Simulation summary

r2SCAN run on Ag1 Cr1 Se2 (R3m) finished: unit cell volume (hexagonal axes) = 254.3 Å³, number of formula units Z = 3, volume per atom = 21.19 Å³
r2SCAN run on Co1 Cu1 La2 Mg1 (P4/mmm) finished: unit cell volume (Z = 1) = 129.9 Å³, volume per atom = 25.99 Å³
LDA run on Cu3 Li1 (Pm-3m) finished: unit cell volume (Z = 1) = 42.99 Å³
PBE run on ordered Sn0.25Ge0.25Si0.5O2 (C2) finished: unit cell volume (24 atoms) = 388.0 Å³
PET-OMat-S (machine-learned potential) run on Cu3 S5 Se1 Y3 (P31m) finished: unit cell volume (12 atoms) = 250.6 Å³
LAK run on skutterudite RhAs3 finished: unit cell volume (32 atoms) = 642.9 Å³
PBE run on ThIrAs (P63mc) finished: unit cell volume (Z = 2) = 128.0 Å³
r2SCAN run on MnGaSi (I4/mmm) finished: unit cell volume (12 atoms) = 158.5 Å³
r²SCAN-L run on As2 K3 Na2 Rb1 (P3m1) finished: unit cell volume = 265.5 Å³, number of formula units Z = 1, volume per atom = 33.19 Å³
PBEsol run on ordered Hf0.25Zr0.5Ti0.25Si (Pm) finished: unit cell volume = 132.1 Å³, number of atoms in the cell = 8
PET-MAD-S 1.6 (machine-learned potential) run on N2 Pb2 Sr1 (P-3m1) finished: unit cell volume = 110.8 Å³, number of atoms in the cell = 5
HSE06 run on Lu1 Mg3 Y2 (P4/mmm) finished: unit cell volume (6 atoms) = 163.7 Å³